Simulation summary

## Ni3Sn-type InTi3
DFT (r2SCAN) results
average Bader volume per Ti atom: 15.2 Å^3
average Bader volume per In atom: 26.5 Å^3

## LaZnZr2 (#99)
DFT (r2SCAN) results
average Bader volume per La atom: 26.9 Å^3
average Bader volume per Zr atom: 23.3 Å^3
average Bader volume per Zn atom: 22.8 Å^3

## RbCu2ZrCl8 (P-1)
r²SCAN+U+rVV10 results
average Bader volume per Rb atom: 28.4 Å^3
average Bader volume per Cu atom: 13.5 Å^3
average Bader volume per Zr atom: 11.7 Å^3
average Bader volume per Cl atom: 30.0 Å^3

## TlP2 (P21/c)
r²SCAN+rVV10 results
average Bader volume per Tl atom: 32.6 Å^3
average Bader volume per P atom: 21.7 Å^3

## Fe3P8Pt (#10)
DFT (r2SCAN) results
average Bader volume per Fe atom: 9.7 Å^3
average Bader volume per Pt atom: 16.1 Å^3
average Bader volume per P atom: 14.7 Å^3

## C9H6DyN3O7 (P-1)
r²SCAN+rVV10 results
average Bader volume per Dy atom: 13.1 Å^3
average Bader volume per C atom: 7.7 Å^3
average Bader volume per O atom: 15.8 Å^3
average Bader volume per N atom: 13.6 Å^3
average Bader volume per H atom: 3.9 Å^3

## Cu8Hf3 (#62)
DFT (r2SCAN) results
average Bader volume per Hf atom: 14.1 Å^3
average Bader volume per Cu atom: 14.0 Å^3

## InNb4Ta (#12)
DFT (r2SCAN) results
average Bader volume per Ta atom: 19.1 Å^3
average Bader volume per Nb atom: 17.9 Å^3
average Bader volume per In atom: 21.3 Å^3

## La2Ru2Ga (Cmce)
DFT (r2SCAN) results
average Bader volume per La atom: 22.6 Å^3
average Bader volume per Ru atom: 23.1 Å^3
average Bader volume per Ga atom: 18.5 Å^3

## C18H14Cl2PdSe2 (#2)
r²SCAN+rVV10 results
average Bader volume per Pd atom: 18.6 Å^3
average Bader volume per C atom: 11.2 Å^3
average Bader volume per H atom: 6.3 Å^3
average Bader volume per Se atom: 22.1 Å^3
average Bader volume per Cl atom: 32.4 Å^3

## Cs2Pt3S6U (#69)
r²SCAN+rVV10 results
average Bader volume per Cs atom: 36.3 Å^3
average Bader volume per Pt atom: 21.5 Å^3
average Bader volume per U atom: 18.7 Å^3
average Bader volume per S atom: 25.9 Å^3

## AsBa3I2 (#12)
r²SCAN+rVV10 results
average Bader volume per Ba atom: 30.9 Å^3
average Bader volume per As atom: 47.9 Å^3
average Bader volume per I atom: 52.5 Å^3

## Y3RuZn (Fmmm)
DFT (r2SCAN) results
average Bader volume per Y atom: 18.6 Å^3
average Bader volume per Ru atom: 32.0 Å^3
average Bader volume per Zn atom: 31.3 Å^3

## Ti6CTe (R-3m)
DFT (r2SCAN) results
average Bader volume per Ti atom: 14.7 Å^3
average Bader volume per C atom: 14.3 Å^3
average Bader volume per Te atom: 28.6 Å^3

## Ir3RuY4 (#123)
DFT (r2SCAN) results
average Bader volume per Y atom: 13.8 Å^3
average Bader volume per Ru atom: 24.5 Å^3
average Bader volume per Ir atom: 26.3 Å^3

## B4CrTi3 (#47)
DFT (r2SCAN) results
average Bader volume per Ti atom: 9.0 Å^3
average Bader volume per Cr atom: 15.5 Å^3
average Bader volume per B atom: 9.5 Å^3

## NpS4SrTl2 (#10)
r²SCAN+rVV10 results
average Bader volume per Tl atom: 30.9 Å^3
average Bader volume per Sr atom: 18.4 Å^3
average Bader volume per Np atom: 19.6 Å^3
average Bader volume per S atom: 30.1 Å^3

## EuF6Rh (#225)
DFT (r2SCAN) results
average Bader volume per Eu atom: 16.1 Å^3
average Bader volume per Rh atom: 11.7 Å^3
average Bader volume per F atom: 16.4 Å^3

## C17H12F12N12 (#82)
r²SCAN+rVV10 results
average Bader volume per C atom: 7.2 Å^3
average Bader volume per H atom: 5.6 Å^3
average Bader volume per N atom: 12.8 Å^3
average Bader volume per F atom: 15.5 Å^3

## Ba2Bi2O5 (#14)
DFT (r2SCAN) results
average Bader volume per Ba atom: 23.9 Å^3
average Bader volume per Bi atom: 21.9 Å^3
average Bader volume per O atom: 15.6 Å^3

## AlPd2Sr (#166)
DFT (r2SCAN) results
average Bader volume per Sr atom: 20.3 Å^3
average Bader volume per Pd atom: 28.2 Å^3
average Bader volume per Al atom: 11.8 Å^3

## Mg9Pt2Sr (#141)
DFT (r2SCAN) results
average Bader volume per Sr atom: 23.1 Å^3
average Bader volume per Mg atom: 13.3 Å^3
average Bader volume per Pt atom: 59.8 Å^3

## Ba4CoO12Os2 (#166)
r²SCAN+U results
average Bader volume per Ba atom: 21.3 Å^3
average Bader volume per Co atom: 8.9 Å^3
average Bader volume per Os atom: 9.3 Å^3
average Bader volume per O atom: 12.3 Å^3

## Au8GeSb2 (#12)
DFT (r2SCAN) results
average Bader volume per Au atom: 20.5 Å^3
average Bader volume per Ge atom: 13.8 Å^3
average Bader volume per Sb atom: 21.8 Å^3

## C4GaV8 (#12)
DFT (r2SCAN) results
average Bader volume per V atom: 10.3 Å^3
average Bader volume per Ga atom: 19.2 Å^3
average Bader volume per C atom: 10.7 Å^3

## Pd2Au2Zn (C2/m)
DFT (r2SCAN) results
average Bader volume per Pd atom: 15.6 Å^3
average Bader volume per Au atom: 17.9 Å^3
average Bader volume per Zn atom: 11.3 Å^3

## La2Pd4Ge3P (P-4m2)
DFT (r2SCAN) results
average Bader volume per La atom: 21.5 Å^3
average Bader volume per Pd atom: 19.5 Å^3
average Bader volume per Ge atom: 17.7 Å^3
average Bader volume per P atom: 18.0 Å^3

## I6PbTh (#163)
r²SCAN+rVV10 results
average Bader volume per Pb atom: 26.9 Å^3
average Bader volume per Th atom: 23.1 Å^3
average Bader volume per I atom: 50.4 Å^3

## La2MnPd3P4 (P-4m2)
DFT (r2SCAN) results
average Bader volume per La atom: 20.8 Å^3
average Bader volume per Mn atom: 12.8 Å^3
average Bader volume per Pd atom: 17.6 Å^3
average Bader volume per P atom: 18.6 Å^3

## In6MgNiSr2 (#164)
DFT (r2SCAN) results
average Bader volume per Sr atom: 21.5 Å^3
average Bader volume per Mg atom: 8.5 Å^3
average Bader volume per Ni atom: 16.5 Å^3
average Bader volume per In atom: 32.5 Å^3

## chalcopyrite N2SiZn
DFT (r2SCAN) results
average Bader volume per Zn atom: 10.1 Å^3
average Bader volume per Si atom: 3.2 Å^3
average Bader volume per N atom: 13.8 Å^3

## HP5Sr8 (#82)
r²SCAN+rVV10 results
average Bader volume per Sr atom: 20.7 Å^3
average Bader volume per P atom: 40.1 Å^3
average Bader volume per H atom: 22.1 Å^3